rhombohedral lanthanum orthoferrite, -4.5% biaxial strain in the (0001) plane, other dimensions held by PBE → average in-plane stress (tensile positive) -13.01 GPa